Calculated properties

Task: estimate the r2SCAN+rVV10 result for Rb3PbPu3Se8 [R-3m].
Answer: volume of the conventional unit cell (hexagonal axes) 1480 Å³ and number of formula units Z 3

Q: What does MACE-MPA-0 (machine-learned potential) give for Y2NiPdAs2 [Pmc2_1]?
A: The unit-cell volume is 233.0 Å³, the number of atoms in the cell is 12 and the volume per atom is 19.42 Å³.

Q: What does PET-MAD-S 1.6 (machine-learned potential) give for E-phase TiNiSi?
A: The unit cell volume is 156.2 Å³ and the number of formula units Z is 4.

Task: estimate the DFT-PBEsol result for AgZn2AlSe2S2 [Fmm2].
Answer: unit cell volume 688.2 Å³, number of formula units Z 4 and volume per atom 21.51 Å³